DFT results

MACE-MPA-0+D3(BJ) (machine-learned potential) gives yttrium hafnium tantalum oxide (YHfTaO6) in P42nm a conventional cell volume of 235.0 Å³, a number of formula units Z of 2 and a volume per atom of 13.06 Å³.